Task: estimate the PET-OMAD-S (machine-learned potential) result for rhombohedral Pb<sub>3</sub>Ge<sub>2</sub>Se<sub>2</sub>Te<sub>3</sub> (R3m).
Answer: cell volume V (hexagonal axes, Z = 3) 850.0 Å³

Task: estimate the r²SCAN result for tetragonal Na<sub>4</sub>MnOF<sub>4</sub> (P4/nmm).
Answer: cell volume 234.2 Å³ and number of atoms in the cell 20

Q: What does MACE-MPA-0+D3(BJ) (machine-learned potential) give for orthorhombic CuS<sub>2</sub>TaO<sub>7</sub> (Cmcm)?
A: The cell volume is 602.4 Å³ and the number of formula units Z is 4.

Task: estimate the r²SCAN+U result for triclinic Y<sub>8</sub>CdMn<sub>7</sub>O<sub>24</sub> (P-1).
Answer: unit cell volume 460.0 Å³ and number of formula units Z 1